DFT results

r²SCAN+rVV10 predicts that FeB-type ZrGe(110) on cubic ZnSe(110) (remark: this method failed a lab check: work of separation) has an interface separation energy of 1.06 J/m2. r²SCAN+rVV10 predicts that Fm-3m NdTe(100) on Fm-3m LaS(100), fit 2 has an interface separation energy of 0.789 J/m2, a minimum interfacial distance of 3.17 Å and a contact potential difference Φ(film) − Φ(substrate) of 0.922 eV. r²SCAN+rVV10 predicts that hexagonal Hf(0001) on cubic Ag2O(110) (remark: this method failed a lab check: work of separation) has an interface separation energy of 6.26 J/m2. r²SCAN+rVV10 predicts that hexagonal AuSn(10-10) on cubic SrPd2(100) has an interface separation energy of 2.35 J/m2, a minimum interfacial distance of 2.65 Å and a contact potential difference Φ(film) − Φ(substrate) of 1.16 eV. r²SCAN+rVV10 predicts that triclinic In4Sn3O12(100) on monoclinic Zn2V2O7(021) has an interface separation energy of 0.985 J/m2, a minimum interfacial distance of 1.93 Å and an interface dipole (ID) of -0.703 eV. r²SCAN+rVV10 predicts that tetragonal K2PtCl4(111) on cubic Si(110), fit 2 has an interface separation energy of 0.965 J/m2, a minimum interfacial distance of 2.12 Å and an interface dipole (ID) of -0.875 eV. r²SCAN+rVV10 predicts that monoclinic La2Si2O7(011) on monoclinic LaTaO4(001), fit 2 has an interface separation energy of 1.87 J/m2, a minimum interfacial distance of 2.11 Å and an interface dipole (ID) of -1.58 eV. r²SCAN+rVV10 gives P63mc PbI2(0001) [4H polytype] on I-42d CuGaSe2(110) an interface separation energy of 0.190 J/m2, a minimum interfacial distance of 3.70 Å and an interface dipole (ID) of -0.0829 eV. r²SCAN+rVV10 gives α-Pt2Si(101) on fcc Cu(110) an interface separation energy of 3.41 J/m2, a minimum interfacial distance of 2.44 Å and a contact potential difference Φ(film) − Φ(substrate) of 0.390 eV. r²SCAN+rVV10 predicts that cubic ScSb(100) on hexagonal AlN(10-10) (remark: this method failed a lab check: work of separation) has an interface separation energy of 1.45 J/m2. r²SCAN+rVV10 gives antifluorite Na2Te(111) on tetragonal GeO2(101) an interface separation energy of 0.632 J/m2 and a minimum interfacial distance of 2.23 Å. r²SCAN+rVV10 predicts that the B-terminated TaB2(0001)/Pt(001) interface (remark: this method failed its lab check) has a work of interfacial separation per unit area of 4.43 J/m2, a metal–substrate work of adhesion Wa (not exceeding 2σ_metal) of 4.43 J/m2 and a contact angle θ of 39 °. r²SCAN+rVV10 predicts that Pm-3m LuMg(100) on C2/m Ca3V2O8(201) (remark: this method failed a lab check: work of separation) has an interface separation energy of 0.93 J/m2. r²SCAN+rVV10 gives trigonal La2O2Se(0001) on rock-salt TbN(100) an interface separation energy of 1.32 J/m2, a minimum interfacial distance of 2.24 Å and an interface dipole (ID) of -0.126 eV. r²SCAN+rVV10 gives Imm2 Cu2GeTe3(010) on P41212 TeO2(101) (remark: this method failed a lab check: work of separation) an interface separation energy of 0.28 J/m2. r²SCAN+rVV10 gives cubic Cs2PtCl6(111) on rhombohedral CrGeTe3(0001) an interface separation energy of 0.22 J/m2, a minimum interfacial distance of 3.77 Å and an interface dipole (ID) of -0.38 eV. r²SCAN+rVV10 predicts that Pna21 ZnGeN2(010) on Pnna BiNbO4(010) has an interface separation energy of 1.28 J/m2, a minimum interfacial distance of 1.88 Å and an interface dipole (ID) of 2.35 eV. r²SCAN+rVV10 gives cubic LaMg(110) on rhombohedral LaAlO3(10-14) (remark: this method failed a lab check: work of separation) an interface separation energy of 2.38 J/m2. r²SCAN+rVV10 predicts that the YF3(001)/RuAl(110) interface (remark: this method failed a lab check: a work of adhesion's change between two substrates) has a work of interfacial separation per unit area of 0.720 J/m2, a metal–substrate work of adhesion Wa (not exceeding 2σ_metal) of 0.723 J/m2 and a contact angle θ of 137 °. r²SCAN+rVV10 gives orthorhombic ThS2(011) on rhombohedral LaSb5O12(10-14) an interface separation energy of 1.52 J/m2, a minimum interfacial distance of 2.15 Å and an interface dipole (ID) of 0.963 eV. r²SCAN+rVV10 predicts that Ca(111) on Ti-ended Ti3AlC2(0001) (312 MAX structure) has a work of interfacial separation per unit area of 2.10 J/m2, a metal–substrate work of adhesion Wa (not exceeding 2σ_metal) of 1.12 J/m2, a contact angle θ of 0 ° and a vertical distance across the interface of 2.93 Å. r²SCAN+rVV10 predicts that tetragonal HfSiS(001) on cubic GeTe(110) (remark: this method failed a lab check: work of separation) has an interface separation energy of 0.346 J/m2. r²SCAN+rVV10 gives cubic Ca(110) on half-Heusler YPtSb(110) (remark: this method failed a lab check: work of separation) an interface separation energy of 1.63 J/m2. r²SCAN+rVV10 gives chalcopyrite MgGeAs2(110) on tetragonal AlGaAs2(100) [zincblende (110)] an interface separation work (W_sep) of 1.73 J/m2, a minimum distance across the interface of 2.41 Å and an interfacial dipole step Δ_dip of -0.19 eV. r²SCAN+rVV10 gives hexagonal Ti2AlC(0001) on monoclinic Nb2Se(100) an interface separation energy of 3.05 J/m2, a minimum interfacial distance of 2.46 Å and a contact potential difference Φ(film) − Φ(substrate) of 0.80 eV. r²SCAN+rVV10 gives the baddeleyite-type ZrO2(111)/Zn(0001) interface (remark: this method failed a lab check: a work of adhesion's change between two substrates) a work of interfacial separation per unit area of 0.56 J/m2 and a metal–substrate work of adhesion Wa (not exceeding 2σ_metal) of 0.56 J/m2. r²SCAN+rVV10 gives C15 MgCu2(110) on rhombohedral NaHF2(01-12) (remark: this method failed a lab check: work of separation) an interface separation energy of 0.47 J/m2. r²SCAN+rVV10 predicts that hexagonal AlB2(10-12) on cubic TiC(100) has an interface separation energy of 2.81 J/m2, a minimum interfacial distance of 1.63 Å and a contact potential difference Φ(film) − Φ(substrate) of -0.680 eV. r²SCAN+rVV10 gives the YF3(010)/Cu3Au(111) interface (remark: this method failed a lab check: a work of adhesion's change between two substrates) a work of interfacial separation per unit area of 0.39 J/m2, a metal–substrate work of adhesion Wa (not exceeding 2σ_metal) of 0.39 J/m2 and a contact angle θ of 139 °. r²SCAN+rVV10 gives the Ta-terminated Ta2N(10−11)/Pb(001) interface a work of interfacial separation per unit area of 2.60 J/m2, a metal–substrate work of adhesion Wa (not exceeding 2σ_metal) of 0.93 J/m2, a contact angle θ of 0 ° and a vertical distance across the interface of 1.54 Å. r²SCAN+rVV10 predicts that P63/mmc V2AlC(0001) on P-6m2 WC(10-11), fit 2 has an interface separation energy of 5.22 J/m2, a minimum interfacial distance of 2.24 Å and a contact potential difference Φ(film) − Φ(substrate) of 0.657 eV. r²SCAN+rVV10 predicts that R-3m RbNdO2(0001) on P63mc ZnO(0001)A, fit 2 has an interface separation energy of 0.581 J/m2, a minimum interfacial distance of 2.81 Å and an interface dipole (ID) of -1.79 eV.